Computed values

[r2SCAN meta-GGA] La3TaN4 (Pmn21): binding energy per atom relative to free atoms (SOC included) = 6.25 eV per atom
[r2SCAN meta-GGA] wolframite-type MgWO4: binding energy per atom relative to free atoms (SOC included) = 6.09 eV per atom
[r2SCAN meta-GGA] YWN3 (P21/m): binding energy per atom relative to free atoms (SOC included) = 6.39 eV per atom
[r2SCAN+rVV10] C9H17Cl4N3O5Pt (P-1): binding energy per atom relative to free atoms (SOC included) = 4.25 eV per atom
[r2SCAN meta-GGA] Rb2K2IrO4 (C2/m): binding energy per atom relative to free atoms (SOC included) = 3.69 eV per atom
[r2SCAN meta-GGA] cubic HfO2 (Fm-3m): binding energy per atom relative to free atoms (SOC included) = 7.62 eV per atom; vs measured: HfO2 (phase not stated): cohesive energy = 7.815 eV per atom (heats of formation)
[r2SCAN meta-GGA] LiTa6O15 (Pmc21): binding energy per atom relative to free atoms (SOC included) = 7.00 eV per atom
[r2SCAN meta-GGA] Zn2WO4 (C2/c): binding energy per atom relative to free atoms (SOC included) = 4.88 eV per atom
[r2SCAN+rVV10] KMgIrCl6 (P-31c): binding energy per atom relative to free atoms (SOC included) = 3.51 eV per atom
[r2SCAN meta-GGA] HfTiO4 (P2/c): binding energy per atom relative to free atoms (SOC included) = 7.22 eV per atom
[r2SCAN meta-GGA] ZnFeIrO6 (P-31c): binding energy per atom relative to free atoms (SOC included) = 4.39 eV per atom
[r2SCAN+rVV10] Na2IrH7 (C2/c): binding energy per atom relative to free atoms (SOC included) = 2.85 eV per atom
[r2SCAN meta-GGA] Rb2K2OsO4 (C2/m): binding energy per atom relative to free atoms (SOC included) = 3.92 eV per atom
[r2SCAN meta-GGA] Na2CaHfS4 (P2/m): binding energy per atom relative to free atoms (SOC included) = 4.62 eV per atom
[r2SCAN meta-GGA] La3TaO7 (Cmmm): binding energy per atom relative to free atoms (SOC included) = 7.16 eV per atom